DFT results

[r2SCAN with HSE06 band edges] MgCaSe2 (R-3m, rhombohedral), missing Se atom, optimal growth conditions for forming the defect (remark: further charges may be stable): defect formation energy at the valence band maximum (q = +2) = -2.10 eV, defect formation energy at the valence band maximum (q = +1) = -0.41 eV, defect formation energy at the valence band maximum (q = 0) = 1.98 eV
[r2SCAN+rVV10 with HSE06 band edges] ordered BaSe0.8S0.2 (Immm, orthorhombic), Se on the S site, optimal growth conditions for forming the defect (remark: Its formation energy is below zero at every Fermi level, so either the crystal takes up this defect in bulk, or a competing phase that would limit it isn't listed): defect formation energy at the valence band maximum (q = 0) = -0.16 eV
[r2SCAN with HSE06 band edges] cuprite-type disilver oxide, Sr replacing Ag, chemical potentials set by the host's decomposition products (remark: further charges may be stable): defect formation energy at the valence band maximum (q = +1) = 0.77 eV, defect formation energy at the valence band maximum (q = 0) = 1.76 eV
[r2SCAN with HSE06 band edges] Ca3WO6 (tricalcium tungstate) (R-3, rhombohedral), N replacing O, 18f position, fractional coordinates 0.03, 0.18, 0.9, synthesis conditions most favouring the defect: defect formation energy at the valence band maximum (q = +2) = -0.69 eV, defect formation energy at the valence band maximum (q = +1) = 0.95 eV, defect formation energy at the valence band maximum (q = 0) = 2.61 eV, defect formation energy at the valence band maximum (q = -1) = 4.54 eV
[r2SCAN with HSE06 band edges] Sr3BO3P (P63/mmc, hexagonal), Tb replacing Sr, Wyckoff position 2b at (0, 0, 0.25), most favourable chemical potential limit for the defect (remark: further charges may be stable): defect formation energy at the valence band maximum (q = +1) = -1.00 eV
[r2SCAN+rVV10 with HSE06 band edges] ordered GeTe0.75Se0.25 (R3m, rhombohedral), Ga replacing Ge, Wyckoff position 9b at (0.16, 0.84, 0.33), most favourable chemical potential limit for the defect: defect formation energy at the valence band maximum (q = +1) = 0.56 eV, defect formation energy at the valence band maximum (q = -1) = 0.86 eV
[r2SCAN with HSE06 band edges] Cu2CdGeSe2S2 (C2), Cu vacancy, in the growth that favours it most: defect formation energy at the valence band maximum (q = 0) = 0.88 eV, defect formation energy at the valence band maximum (q = -1) = 0.93 eV
[r2SCAN with HSE06 band edges] Ru2Si3 (diruthenium trisilicide) (Pbcn, orthorhombic), Al replacing Si, Wyckoff position 8d at (0.18, 0.06, 0.59), chemical potential limit that minimizes the defect formation energy: defect formation energy at the valence band maximum (q = 0) = 0.83 eV, defect formation energy at the valence band maximum (q = -1) = 0.83 eV
[r2SCAN with HSE06 band edges] Au2SrO4 (I41/a, tetragonal), Sr on the Au site, chemical potentials set by the host's decomposition products (remark: further charges may be stable): defect formation energy at the valence band maximum (q = -1) = 3.44 eV
[r2SCAN+rVV10 with HSE06 band edges] chalcopyrite MgGeSb2, missing Sb atom, optimal growth conditions for forming the defect: defect formation energy at the valence band maximum (q = -1) = 2.05 eV, defect formation energy at the valence band maximum (q = -2) = 3.02 eV, defect formation energy at the valence band maximum (q = -3) = 4.10 eV
[r2SCAN with HSE06 band edges] M-Ta3LiO8, H interstitial, optimal growth conditions for forming the defect (remark: further charges may be stable): defect formation energy at the valence band maximum (q = +1) = -2.77 eV, defect formation energy at the valence band maximum (q = -1) = 6.43 eV
[r2SCAN+rVV10 with HSE06 band edges] CsNb4Br11 (Pmma), Cs vacancy, in the growth that favours it most (remark: further charges may be stable): defect formation energy at the valence band maximum (q = -1) = 1.17 eV
[r2SCAN with HSE06 band edges] YOF (yttrium oxide fluoride) (Pnma, orthorhombic), Hf replacing Y, optimal growth conditions for forming the defect (remark: further charges may be stable): defect formation energy at the valence band maximum (q = +1) = -3.97 eV
[r2SCAN with HSE06 band edges] Al3YN4 (Cm, monoclinic), Mg replacing Al, at (0.75, 0, 0.41) on Wyckoff site 2a, growth optimized to form this defect (remark: further charges may be stable): defect formation energy at the valence band maximum (q = +1) = 0.15 eV, defect formation energy at the valence band maximum (q = -1) = 1.97 eV
[r2SCAN with HSE06 band edges] orthorhombic-I zirconium(IV) oxide (Pbca, orthorhombic), Ho replacing Zr, optimal growth conditions for forming the defect (remark: further charges may be stable): defect formation energy at the valence band maximum (q = -1) = 2.74 eV
[r2SCAN with HSE06 band edges] Ga2O3 (Pbcn), interstitial Li, in the growth that favours it most: defect formation energy at the valence band maximum (q = +1) = 0.98 eV, defect formation energy at the valence band maximum (q = 0) = 5.26 eV
[r2SCAN with HSE06 band edges] WZnN2 (P63/mmc, hexagonal), H interstitial, optimal growth conditions for forming the defect: defect formation energy at the valence band maximum (q = +1) = 2.31 eV, defect formation energy at the valence band maximum (q = 0) = 3.26 eV, defect formation energy at the valence band maximum (q = -1) = 4.25 eV
[r2SCAN+rVV10 with HSE06 band edges] ordered Mg0.2Cd0.8Se (I-4, tetragonal), Cd on the Mg site, optimal growth conditions for forming the defect: defect formation energy at the valence band maximum (q = +2) = 0.76 eV, defect formation energy at the valence band maximum (q = 0) = -0.01 eV
[r2SCAN with HSE06 band edges] AgBaSF (P4/nmm, tetragonal), missing S atom, optimal growth conditions for forming the defect (remark: further charges may be stable): defect formation energy at the valence band maximum (q = +2) = 0.00 eV, defect formation energy at the valence band maximum (q = +1) = 0.87 eV, defect formation energy at the valence band maximum (q = 0) = 1.74 eV
[r2SCAN with HSE06 band edges] Y4Hf3O12 (P-1), Zr on Y's site, site 2i at 0.11 0.13 0.4, in the growth that favours it most (remark: further charges may be stable): defect formation energy at the valence band maximum (q = +1) = -4.15 eV, defect formation energy at the valence band maximum (q = 0) = 1.07 eV
[r2SCAN with HSE06 band edges] SnZn2SiAs4 (I-4, tetragonal), Li replacing Zn, 2c position, (x, y, z) = (0, 0.5, 0.25), growth chemical potentials minimizing the defect's E_form: defect formation energy at the valence band maximum (q = 0) = 0.77 eV, defect formation energy at the valence band maximum (q = -1) = 0.79 eV
[r2SCAN+rVV10 with HSE06 band edges] AcCl3 (actinium(III) chloride) (P63/m, hexagonal), missing Ac atom, optimal growth conditions for forming the defect (remark: further charges may be stable): defect formation energy at the valence band maximum (q = +3) = 3.63 eV, defect formation energy at the valence band maximum (q = +2) = 4.04 eV, defect formation energy at the valence band maximum (q = +1) = 4.57 eV, defect formation energy at the valence band maximum (q = 0) = 5.99 eV, defect formation energy at the valence band maximum (q = -1) = 7.29 eV, defect formation energy at the valence band maximum (q = -2) = 8.69 eV
[r2SCAN+rVV10 with HSE06 band edges] CdAg2SiSe3S (Cm, monoclinic), missing Se atom, at (0.67, 0, 0.24) on Wyckoff site 2a, growth optimized to form this defect: defect formation energy at the valence band maximum (q = +2) = 1.33 eV, defect formation energy at the valence band maximum (q = +1) = 1.85 eV, defect formation energy at the valence band maximum (q = 0) = 1.73 eV, defect formation energy at the valence band maximum (q = -1) = 2.88 eV, defect formation energy at the valence band maximum (q = -2) = 4.33 eV
[r2SCAN with HSE06 band edges] Sr2OCN2 (R-3m, rhombohedral), missing N atom, optimal growth conditions for forming the defect (remark: further charges may be stable): defect formation energy at the valence band maximum (q = +1) = -2.29 eV, defect formation energy at the valence band maximum (q = 0) = 1.57 eV, defect formation energy at the valence band maximum (q = -1) = 5.98 eV, defect formation energy at the valence band maximum (q = -2) = 10.95 eV, defect formation energy at the valence band maximum (q = -3) = 15.75 eV
[r2SCAN with HSE06 band edges] ScCuSrS3 (Cmcm, orthorhombic), Li replacing Sr, optimal growth conditions for forming the defect: defect formation energy at the valence band maximum (q = 0) = 1.04 eV, defect formation energy at the valence band maximum (q = -1) = 1.07 eV
[r2SCAN with HSE06 band edges] CdCu2SiSeS3 (Cm, monoclinic), Li replacing Cd, optimal growth conditions for forming the defect: defect formation energy at the valence band maximum (q = 0) = 0.82 eV, defect formation energy at the valence band maximum (q = -1) = 0.94 eV
[r2SCAN+rVV10 with HSE06 band edges] Bi2Ca2Se5 (P-3m1, trigonal), H interstitial, optimal growth conditions for forming the defect: defect formation energy at the valence band maximum (q = +1) = 0.57 eV, defect formation energy at the valence band maximum (q = -1) = 2.69 eV
[r2SCAN with HSE06 band edges] La2SiO4Se (Pbcm, orthorhombic), Zr replacing La, 4d position, fractional coordinates 0.38, 0.54, 0.25, optimal growth conditions for forming this defect: defect formation energy at the valence band maximum (q = +1) = 0.22 eV, defect formation energy at the valence band maximum (q = 0) = 2.23 eV, defect formation energy at the valence band maximum (q = -1) = 4.90 eV, defect formation energy at the valence band maximum (q = -2) = 8.03 eV, defect formation energy at the valence band maximum (q = -3) = 11.41 eV
[r2SCAN with HSE06 band edges] CaP2O6 (Cc), N on O's site, site 4a at 0.11 0.1 0.54, in the growth that favours it most: defect formation energy at the valence band maximum (q = 0) = 2.33 eV, defect formation energy at the valence band maximum (q = -1) = 4.99 eV
[r2SCAN+rVV10 with HSE06 band edges] Au2O7Se2 (Pba2, orthorhombic), missing O atom, 2a site (0, 0, 0.69), in equilibrium with the host's decomposition products: defect formation energy at the valence band maximum (q = 0) = 0.78 eV, defect formation energy at the valence band maximum (q = -1) = 3.07 eV, defect formation energy at the valence band maximum (q = -2) = 6.11 eV
[r2SCAN+rVV10 with HSE06 band edges] CuPt-ordered InAs0.5P0.5 (R3m, rhombohedral), Sn replacing In, at (0, 0, 0) on Wyckoff site 3a, growth optimized to form this defect: defect formation energy at the valence band maximum (q = +1) = -0.62 eV, defect formation energy at the valence band maximum (q = 0) = 0.21 eV
[r2SCAN+rVV10 with HSE06 band edges] Al2Te5 (C2/m, monoclinic), F replacing Te, 4i site at (0.41, 0, 0.12), under the growth conditions most favorable for the defect (remark: further charges may be stable): defect formation energy at the valence band maximum (q = +1) = 0.70 eV, defect formation energy at the valence band maximum (q = -1) = 2.41 eV, defect formation energy at the valence band maximum (q = -2) = 3.40 eV, defect formation energy at the valence band maximum (q = -3) = 4.56 eV